First-principles data

We ran r2SCAN+rVV10 with HSE06 band edges on $\mathrm{V_{Cl}}$ in CdCON$_2$H$_4$Cl$_2$ in P$\bar{1}$ (site 2i at 0.29 0.5 0.68) and found that its charge-state transition level (-1/+1) referenced to the VBM is 3.17 eV and its charge-state transition level (-1/+1) under the CBM is 2.09 eV.

We ran r2SCAN on a-La$_{0.7}$Si$_{0.3}$O$_{1.65}$ on a GaN substrate (remark: a learned potential made the glass) and found that its insulator density is 5.313 g/cc and its insulator ε$_∞$ is 3.626.

When CsK2Pt3P2 in R-3m is calculated with r2SCAN+rVV10, the ħω_p (intraband, unscreened) is 2.57 eV, the smallest eigenvalue of the unscreened plasma frequency tensor is 1.48 eV, the solar energy absorption of an opaque layer is 60 %, the spectral width of the indefinite-permittivity range is 0.00 eV and the ⟨ε$_2$^inter⟩ (800–2500 nm) is 14.

When HfS6TiZr in P3m1 (+1.5% uniaxial deformation along [11-20], cell otherwise fixed) is calculated with rVV10 (remark: doubtful: the cells may differ in a second way, such as a distortion that only some of them made, so their differences needn't come from the stated change), the wavenumber of the lowest-lying optical phonon at the Brillouin zone centre (negative if imaginary) is -44.65 cm-1.

We ran r2SCAN on W substituting for Ti at the TiC(111)/4H-SiC(0001) interface (3.05×10¹⁴ per cm²) (remark: an idealized interface; this method failed its lab check on Si and Ge) and found that its interfacial segregation energy relative to bulk TiC is -0.17 eV and its Δφ$_{Bn}$, doped minus clean interface is -0.05 eV.

When TiMo$_4$Cr in C2/m is calculated with r2SCAN, the Ti-3d N(E$_F$) per eV per Ti atom is 0.63, the Mo-4d N(E$_F$) per eV per Mo atom is 0.36 and the Cr-3d N(E$_F$) per eV per Cr atom is 0.61.

When Ag$_2$Pd(NO$_2$)$_4$(010) in P2$_1$/c (top layer Ag, then O (out of NO$_2$), O, NO (out of NO$_2$), N, O and Pd, from the bulk band edges) is calculated with HSE06, the surface ionization energy is 5.9 eV.

We ran r2SCAN on HfTiPdAu in P4mm and found that its electric field gradient V$_{zz}$ at Hf is 8.27 ×10²¹ V/m², its asymmetry parameter of the electric field gradient at Hf is 0.00, its absolute value of eQV_zz/h at the hafnium nucleus is 674 MHz, its max. NQR freq. (Hf) is 144 MHz, its electric field gradient V$_{zz}$ at Ti is 1.74 ×10²¹ V/m² and its asymmetry parameter of the electric field gradient at Ti is 0.00.

When electrons in Nb2O3 in R-3 is calculated with HSE06 + spin-orbit coupling (remark: The electrons are so heavy that they may hop rather than move in bands, which the calculation assumes), the largest ratio of power factor to scattering time at 300 K is 13 ×10¹⁰ W/(m K² s), the largest ratio of power factor to scattering time at 600 K is 15 ×10¹⁰ W/(m K² s) and the largest ratio of power factor to scattering time at 900 K is 18 ×10¹⁰ W/(m K² s).

When monoclinic indium digermanate is calculated with the Wannier-Mott model (on r2SCAN's masses and permittivity), the excitonic binding energy E$_B$ from the Mott–Wannier model is 0.232 eV and the exciton Bohr radius (Wannier-Mott model) is 8.6 angstrom.

When Ca$_2$CuTaO$_6$ in P2$_1$/m is calculated with r2SCAN, the per-atom electron population of the occupied Cu(3d) states is 9.1, the mean energy of the filled copper 3d states measured from the Fermi level is -2.79 eV, the per-atom electron population of the occupied Ta(5d) states is 2.4, the mean energy of the filled tantalum 5d states measured from the Fermi level is -4.13 eV, the per-atom electron population of the occupied O(2p) states is 5.1 and the mean energy of the filled oxygen 2p states measured from the Fermi level is -2.54 eV.

We ran r2SCAN on Ti4TaBi in P-1 and found that its Ta atomic magnetic moment μ(Ta) is -0.13 Bohr magnetons and its Bi atomic magnetic moment μ(Bi) is -0.04 Bohr magnetons.